Computed values

r2SCAN+D3(BJ)-ATM gives Ga2In2SSe3 (P3m1, no. 156) a cell volume V (8 atoms) of 211.8 Å³.

r2SCAN meta-GGA predicts that KTaTe2 (P63/mmc) has a volume of the unit cell (Z = 2) of 224.3 Å³.

BEEF-vdW gives cotunnite-type Br2Pb (Pnma, no. 62) a cell volume of 484.3 Å³ and a number of atoms in the cell of 12.

SevenNet-l3i5 (machine-learned potential) predicts that ErS4V (I41/amd, no. 141) has a unit cell volume (24 atoms) of 579.3 Å³.

SevenNet-l3i5 (machine-learned potential) predicts that NbPS10Ta2 (Pmm2, no. 25) has a cell volume V of 317.2 Å³, a number of atoms in the cell of 14 and a volume per atom of 22.66 Å³.

PET-MAD-S 1.6 (machine-learned potential) gives palmierite-type O8Sr3V2 a unit cell volume (hexagonal axes, 39 atoms) of 547.5 Å³.

r2SCAN meta-GGA gives BiCs2O6Pa (Fm-3m, no. 225) a unit cell volume of 662.0 Å³, a number of atoms in the cell of 40 and a volume per atom of 16.55 Å³.

PET-OMAD-S (machine-learned potential) gives L12 Ag3Au (Pm-3m, no. 221) a unit cell volume of 66.59 Å³, a number of atoms in the cell of 4 and a volume per atom of 16.65 Å³.

DFT (PBEsol) predicts that CdClCs2I3 (Immm, no. 71) has a volume of the unit cell of 589.4 Å³, a number of formula units Z of 2 and a volume per atom of 42.10 Å³.

r2SCAN+U+rVV10 gives F4NiSn (C2, no. 5) a conventional cell volume of 330.2 Å³ and a number of formula units Z of 4.

HSE06 hybrid DFT gives Al2NbRh2W (Imm2, no. 44) a unit cell volume of 175.3 Å³ and a number of atoms in the cell of 12.

DFT-LDA gives AlCoFe6 (P4/mmm, no. 123) a unit cell volume (Z = 1) of 86.19 Å³ and a volume per atom of 10.77 Å³.

PET-OMAD-S (machine-learned potential) gives CNNbW (R3m, no. 160) a conventional cell volume (hexagonal axes) of 126.8 Å³, a number of formula units Z of 3 and a volume per atom of 10.57 Å³.

r2SCAN meta-GGA gives β-Fe2O5P (I41/amd, no. 141) (remark: not the ground state) a cell volume (Z = 4) of 358.4 Å³.

DFT (PBEsol) predicts that CdPd3PtZn (I4/mmm, no. 139) has a volume of the conventional unit cell of 359.3 Å³ and a number of formula units Z of 4.

HSE06 hybrid DFT predicts that dhcp Cu has a volume of the unit cell (4 atoms) of 47.97 Å³.

DFT (PBEsol) predicts that AsO4Ta (Cmc21, no. 36) has a unit cell volume of 312.2 Å³, a number of formula units Z of 4 and a volume per atom of 13.01 Å³.

r2SCAN+rVV10 gives As2Ba2Zn (Ibam, no. 72) a cell volume (Z = 4) of 604.2 Å³.

DFT (PBEsol) predicts that AsB5N2P2 (Imm2, no. 44) has a unit cell volume (20 atoms) of 188.7 Å³ and a volume per atom of 9.436 Å³.

r2SCAN+rVV10 predicts that Cu3TaTe4 (P-43m, no. 215) has a unit cell volume of 205.5 Å³ and a number of atoms in the cell of 8.

GFN1-xTB (tight binding) gives CuPt-ordered AsGa2P a conventional cell volume (hexagonal axes) of 277.9 Å³ and a number of atoms in the cell of 12.

r2SCAN meta-GGA gives CoCuLaP2 (I-4m2, no. 119) (remark: doubtful: it relaxed to a cell whose proportions differ from the given one's by over 8%) a volume of the unit cell of 164.3 Å³ and a number of atoms in the cell of 10.

OFR2 gives MnCo2Pb (Fm-3m) a volume of the conventional unit cell of 217.7 Å³ and a number of atoms in the cell of 16.

r2SCAN meta-GGA predicts that Ge2HfMoZr (Cmmm, no. 65) has a conventional cell volume (Z = 4) of 351.6 Å³ and a volume per atom of 17.58 Å³.

HSE06 hybrid DFT gives Ga (R-3m, no. 166) a unit cell volume (hexagonal axes) of 166.2 Å³ and a number of atoms in the cell of 9.

r2SCAN+rVV10 gives Se3Te3 (R-3, no. 148) a unit cell volume (hexagonal axes) of 1111 Å³ and a number of formula units Z of 6.

PET-OMAD-S+D3(BJ) (machine-learned potential) gives C8H12O4 (P-1, no. 2) a unit-cell volume (Z = 1) of 185.5 Å³ and a volume per atom of 7.728 Å³.

r2SCAN+U gives MnO5ScTh (C2/m, no. 12) a volume of the conventional unit cell (Z = 8) of 817.3 Å³.

DFT (PBE) predicts that B6EuRe2 (Immm, no. 71) has a unit cell volume of 184.9 Å³ and a number of atoms in the cell of 18.

r2SCAN+D3(BJ) gives C6H14Cl4CoN2 (P21/c, no. 14) a unit cell volume of 1128 Å³ and a number of formula units Z of 4.

SevenNet-0 (machine-learned potential) gives CuNiS2Se2 (P2/m, no. 10) a cell volume of 105.7 Å³ and a number of atoms in the cell of 6.

DFT (PBEsol) predicts that InSnTe (P3m1, no. 156) has a unit cell volume of 87.69 Å³, a number of atoms in the cell of 3 and a volume per atom of 29.23 Å³.